| compound | case | theory | theoretical band gap [eV] |
|---|---|---|---|
| CaPd4In2 | (100) film, about 12 Å thick (on the ordered crystal's own axes), with Ba for the outermost Ca | HSEsol | 0.00 |